Calculated properties

Task: estimate the PET-OMAD-S (machine-learned potential) result for Ga8P7As [R3m, rhombohedral].
Answer: volume of the unit cell (hexagonal axes) 979.9 Å³, number of formula units Z 3 and volume per atom 20.41 Å³

Q: What does r²SCAN give for Ag2PbS3 [Cmc21, orthorhombic]?
A: The unit cell volume (Z = 4) is 610.6 Å³.